First-principles data

Q: What does r²SCAN give for BaCa$_2$Pt (Cmcm, orthorhombic)?
A: The real part of the dielectric constant at a wavelength of 633 nm is -6.0 and the ε$_2$ at 633 nm is 9.6.

Q: What does r²SCAN give for CaHfZr$_2$N$_4$ (Imma, orthorhombic)?
A: The real part of the dielectric constant at a wavelength of 633 nm is -4.1 and the ε$_2$ at 633 nm is 2.0.

Task: estimate the r²SCAN result for AcPtAl$_4$Si$_2$ (P4/mmm, tetragonal).
Answer: real part of the dielectric constant at a wavelength of 633 nm 9.9 and ε$_2$ at 633 nm 25

Q: What does r²SCAN give for W$_5$RuIr$_4$ (P4/mmm, tetragonal)?
A: The real part of the dielectric constant at a wavelength of 633 nm is 3.9 and the ε$_2$ at 633 nm is 28.

Task: estimate the r²SCAN result for ScMg$_2$TiCu$_4$ (P4/mmm, tetragonal).
Answer: real part of the dielectric constant at a wavelength of 633 nm -2.5 and ε$_2$ at 633 nm 12

Task: estimate the r²SCAN result for Pd$_6$TeSe (Amm2, orthorhombic).
Answer: real part of the dielectric constant at a wavelength of 633 nm -2.9 and ε$_2$ at 633 nm 16

Task: estimate the r²SCAN result for Sc$_5$MgP$_6$ (C2/m, monoclinic).
Answer: real part of the dielectric constant at a wavelength of 633 nm 5.5 and ε$_2$ at 633 nm 11

Task: estimate the r²SCAN result for CaY$_5$Se$_6$ (C2/m, monoclinic).
Answer: real part of the dielectric constant at a wavelength of 633 nm -3.9 and ε$_2$ at 633 nm 1.6

Q: What does r2SCAN+rVV10 give for In$_2$SnTe$_2$ (C2/m, monoclinic)?
A: The real part of the dielectric constant at a wavelength of 633 nm is 1.7 and the ε$_2$ at 633 nm is 36.

Task: estimate the r²SCAN result for LiPd$_2$Pb (Fm$\bar{3}$m, cubic).
Answer: real part of the dielectric constant at a wavelength of 633 nm -6.0 and ε$_2$ at 633 nm 5.2

Task: estimate the r2SCAN+rVV10 result for BaSr2Ir (Cmcm).
Answer: real part of the dielectric constant at a wavelength of 633 nm 0.55 and ε$_2$ at 633 nm 13

Q: What does r²SCAN give for Pd3PtGe2 (Ibam)?
A: The real part of the dielectric constant at a wavelength of 633 nm is -6.8 and the ε$_2$ at 633 nm is 25.

Task: estimate the r2SCAN+rVV10 result for Tl$_3$BiSe$_4$ (R$\bar{3}$m, rhombohedral).
Answer: real part of the dielectric constant at a wavelength of 633 nm 20 and ε$_2$ at 633 nm 12

Q: What does r²SCAN give for Y$_2$Pt$_2$In (P4/mbm, tetragonal)?
A: The real part of the dielectric constant at a wavelength of 633 nm is -0.58 and the ε$_2$ at 633 nm is 17.

Task: estimate the r²SCAN result for Sc2AlSi2 (P4/mbm).
Answer: real part of the dielectric constant at a wavelength of 633 nm 10 and ε$_2$ at 633 nm 22

Q: What does r²SCAN give for MgZrIn$_2$ (P4/mmm, tetragonal)?
A: The real part of the dielectric constant at a wavelength of 633 nm is 6.5 and the ε$_2$ at 633 nm is 24.

Task: estimate the r²SCAN result for GaNbS$_2$ (P$\bar{6}$m2, hexagonal).
Answer: real part of the dielectric constant at a wavelength of 633 nm 6.7 and ε$_2$ at 633 nm 5.8

Task: estimate the r²SCAN result for NbNi$_6$Zn$_5$ (P2/m, monoclinic).
Answer: real part of the dielectric constant at a wavelength of 633 nm -1.0 and ε$_2$ at 633 nm 27

Q: What does r²SCAN give for Sc$_3$Au$_2$Ga$_4$ (C2/m, monoclinic)?
A: The real part of the dielectric constant at a wavelength of 633 nm is 1.3 and the ε$_2$ at 633 nm is 19.

Q: What does r2SCAN+rVV10 give for ScZrTe$_4$ (P2/m, monoclinic)?
A: The real part of the dielectric constant at a wavelength of 633 nm is 1.7 and the ε$_2$ at 633 nm is 13.

Task: estimate the r²SCAN result for Sc$_2$Rh$_5$Sb (Pbam, orthorhombic).
Answer: real part of the dielectric constant at a wavelength of 633 nm 8.0 and ε$_2$ at 633 nm 29

Q: What does r²SCAN give for Y$_2$PO (Pmmn, orthorhombic)?
A: The real part of the dielectric constant at a wavelength of 633 nm is 5.5 and the ε$_2$ at 633 nm is 3.0.

Task: estimate the r²SCAN result for Ce$_3$YN$_4$ (Cmmm, orthorhombic).
Answer: real part of the dielectric constant at a wavelength of 633 nm 8.1 and ε$_2$ at 633 nm 4.0

Task: estimate the r²SCAN result for Cu$_4$Au$_3$In (Pmma, orthorhombic).
Answer: real part of the dielectric constant at a wavelength of 633 nm -15 and ε$_2$ at 633 nm 9.0

Q: What does r2SCAN+U give for NaCuCoO4 (P2/m)?
A: The real part of the dielectric constant at a wavelength of 633 nm is 3.6 and the ε$_2$ at 633 nm is 9.4.

Q: What does r²SCAN give for Y$_8$C$_3$OS$_3$ (R$\bar{3}$m, rhombohedral)?
A: The real part of the dielectric constant at a wavelength of 633 nm is 6.0 and the ε$_2$ at 633 nm is 6.3.

Q: What does r²SCAN give for YAg4Al2 (I4/mmm)?
A: The real part of the dielectric constant at a wavelength of 633 nm is -1.3 and the ε$_2$ at 633 nm is 17.

Task: estimate the r²SCAN result for La$_2$Pt$_3$Ge$_4$Si (P$\bar{4}$m2, tetragonal).
Answer: real part of the dielectric constant at a wavelength of 633 nm -1.8 and ε$_2$ at 633 nm 20

Task: estimate the r²SCAN result for Pt$_6$Ga$_8$Al (R$\bar{3}$, rhombohedral).
Answer: real part of the dielectric constant at a wavelength of 633 nm 7.2 and ε$_2$ at 633 nm 16

Q: What does r²SCAN give for La$_2$AgZn$_3$Ga$_4$ (P$\bar{4}$m2, tetragonal)?
A: The real part of the dielectric constant at a wavelength of 633 nm is -1.7 and the ε$_2$ at 633 nm is 23.

Q: What does r²SCAN give for Sc4PdAu3 (Pmmm)?
A: The real part of the dielectric constant at a wavelength of 633 nm is -3.8 and the ε$_2$ at 633 nm is 5.1.

Task: estimate the r²SCAN result for Sc3Ru3SiAs2 (P-62m).
Answer: real part of the dielectric constant at a wavelength of 633 nm 9.6 and ε$_2$ at 633 nm 24